r²SCAN+U+rVV10 predicts that rhombohedral VKRb₃Cl₆ (R-3c) has an average on-site plus induced spin moment μ_s per V of 3 Bohr magnetons.
r²SCAN+rVV10 predicts that rhombohedral BiTlNa₂I₆ (R3) has an energy above the convex hull of 36 meV per atom, an atomization energy per atom of 2.49 eV per atom, a calculated density of 4.98 g/cm3 and a DFT+SOC formation energy of -0.851 eV per atom.